DFT results

formula & space group & system & functional & remark & result \\
\hline
Ba$_{2}$HCl$_{2}$F & P4/nmm & - & r²SCAN & - & electrons per atom (filled shells, Ba 5p) 6.0; band centre from the valence band top (filled shells, Ba 5p) -11.12 eV; electrons per atom (filled shells, H 1s) 1.7; band centre from the valence band top (filled shells, H 1s) -0.12 eV; electrons per atom (filled shells, Cl 3p) 5.8; band centre from the valence band top (filled shells, Cl 3p) -2.20 eV \\
Na$_{2}$SrOsCl$_{8}$ & P2/m & - & r2SCAN+rVV10 & - & hole mass (at 9° from [101]) 21 m_e; hole mass (at 9° from [10−1]) 48 m_e \\
rutile TiO$_{2}$ & P4$_{2}$/mnm & tantalum atom occupying a titanium lattice site (TaTi) & HSE & further charges may be stable & transition level above valence band (+1/0) 3.13 eV; transition level below conduction band (+1/0) 0.27 eV \\
C24H16Cl2Cu2N2O2 & P-1 & - & r2SCAN+rVV10 & - & bulk over shear modulus 3.06; longitudinal sound speed 3.77 km/s; transverse sound speed 1.80 km/s; mean sound speed 2.02 km/s; Debye temperature 280 K; minimum lattice thermal conductivity 0.89 W/(m K) \\
Hf$_{2}$CoAs & P2$_{1}$/m & - & r²SCAN & - & net moment 0.00 μB/atom \\
RbBa$_{2}$O$_{6}$At & R$\bar{3}$ & - & HISS & - & lowest optical phonon at the zone centre (negative if imaginary) 69.09 cm⁻¹ \\
(11$\bar{2}$0) CaCu$_{2}$As$_{2}$ surface & P$\bar{3}$m1 & 4.0 Å film & DFT-LDA & - & density of states within about 0.2 eV of the Fermi level 0.603 states/eV per atom \\
Mn2HF3 & P2/m & - & r2SCAN+U & - & energy of formation -2.18 eV/atom \\
K$_{2}$Mg$_{2}$Si$_{2}$O$_{7}$ & P$\bar{3}$1m & at 300 K & r²SCAN & - & lattice thermal conductivity within one 100 nm grain (a) 4.5 W/(m K); lattice thermal conductivity within one 100 nm grain (b) 4.5 W/(m K); lattice thermal conductivity within one 100 nm grain (c) 6.7 W/(m K) \\
AgCd2GaS4 & I-42m & - & GGA-PBEsol & - & lowest optical phonon at the zone centre (negative if imaginary) 41.39 cm⁻¹ \\
Zr$_{4}$GaC$_{2}$S & P$\bar{6}$m2 & - & r²SCAN & - & volume 16.3 Å³/atom \\
SiC(110) [F$\bar{4}$3m] on a tetragonal NiF$_{2}$(110) substrate & - & - & r2SCAN+rVV10 & - & work of separation 1.60 J/m²; shortest distance across 1.65 Å; interface dipole -0.35 eV \\